Computed values

weberite-type Sm3TaO7 (C222_1) | r²SCAN+rVV10 | unit-cell volume: 614.7 Å³ | number of atoms in the cell: 44
Li4Dy3BiS8 (R-3m) | r²SCAN | unit-cell volume (hexagonal axes, Z = 3): 992.6 Å³ | volume per atom: 20.68 Å³
KNaTeO3 (P3) | PBEsol | unit-cell volume: 207.8 Å³ | number of atoms in the cell: 12
YAlO3 (yttrium monoaluminate) (R32) | PBEsol | unit-cell volume (hexagonal axes, 30 atoms): 339.3 Å³
LiMgPtSb (F-43m) | r²SCAN | unit-cell volume (16 atoms): 272.2 Å³
W4Cr9 (R-3m) | MACE-MPA-0 (machine-learned potential) | unit-cell volume (hexagonal axes, 39 atoms): 513.7 Å³
CaTa4O11 (P6322) | vdW-DF3-opt2 | unit-cell volume (Z = 2): 414.4 Å³
CsAu (caesium auride) (Fm-3m) | r²SCAN | unit-cell volume (8 atoms): 384.2 Å³
B3 aluminium antimonide | AFQMC | unit-cell volume (Z = 4): 231.2 Å³
SiO2 (silicon(IV) oxide) (Pccn) | BKS (force field) | unit-cell volume: 327.4 Å³ | number of formula units Z: 8
ZrSnO4 (P-3m1) | PBE+D3(BJ) | unit-cell volume: 83.38 Å³ | number of atoms in the cell: 6 | volume per atom: 13.90 Å³
Cs3AuSn2 (I-42m) | r²SCAN | unit-cell volume: 1422 Å³ | number of atoms in the cell: 24
α-MnSe (Fm-3m) | r²SCAN | unit-cell volume: 159.4 Å³ | number of formula units Z: 4
RhPt (P4/mmm) | PBE | unit-cell volume (Z = 1): 29.66 Å³ | volume per atom: 14.83 Å³
KAgF2 (R-3m) | PBEsol | unit-cell volume (hexagonal axes): 255.0 Å³ | number of formula units Z: 3
Cu3Ir4Ga2 (P-3m1) | PBEsol | unit-cell volume (Z = 1): 117.7 Å³
TiSn3O8 (Immm) | r²SCAN | unit-cell volume (Z = 2): 280.3 Å³ | volume per atom: 11.68 Å³
Hg4N2ICl (P6_3/mmc) | SOGGA | unit-cell volume: 430.1 Å³ | number of atoms in the cell: 16
ScRuCuSn (F-43m) | PET-OMat-S (machine-learned potential) | unit-cell volume (16 atoms): 266.8 Å³
CuAl3 (Pm-3m) | PET-MAD-S 1.6 (machine-learned potential) | unit-cell volume (4 atoms): 58.02 Å³
Sr5Ca5Sb6 (Amm2) | r²SCAN+rVV10 | unit-cell volume: 1060 Å³ | number of formula units Z: 2
Ti4C3Bi2 (P-3m1) | r²SCAN | unit-cell volume (9 atoms): 141.4 Å³
MgMoCo (F-43m) | r²SCAN | unit-cell volume (12 atoms): 188.4 Å³
Li2Al2Se3Te (Pm) | rev-vdW-DF2 | unit-cell volume: 181.3 Å³ | number of formula units Z: 1
CuGaI4 (P2/m) | r²SCAN+D3(BJ) | unit-cell volume: 186.1 Å³ | number of formula units Z: 1 | volume per atom: 31.02 Å³
Pd3H2 (P-3m1) | r²SCAN | unit-cell volume (Z = 1): 49.80 Å³
Pt2ZnCu5 (I4/mmm) | HSE12 | unit-cell volume: 207.4 Å³ | number of formula units Z: 2 | volume per atom: 12.97 Å³
BaSrCuO2Se (I4/mmm) | PBEsol | unit-cell volume: 443.4 Å³ | number of formula units Z: 4 | volume per atom: 18.47 Å³
Ba2ICl3 (Cm) | vdW-DF3-opt1 | unit-cell volume: 808.4 Å³ | number of formula units Z: 4
Mg4In3Ge (P4/mmm) | MS1 | unit-cell volume: 173.6 Å³ | number of atoms in the cell: 8
Hf2NbCN2 (Imm2) | LAK | unit-cell volume (Z = 2): 141.7 Å³
Fe5Co24 (I-43m) | r²SCAN | unit-cell volume (58 atoms): 639.2 Å³ | volume per atom: 11.02 Å³